{"formula": "tetragonal Fr₂NbSeBr₅", "sg": "I4mm", "xc": "r2SCAN meta-GGA", "unit cell volume (18 atoms) [Å³]": 667.3}
{"formula": "tetragonal TaNb₂Sn", "sg": "P4₂/mmc", "xc": "r2SCAN meta-GGA", "unit-cell volume [Å³]": 148.9, "number of formula units Z": 2}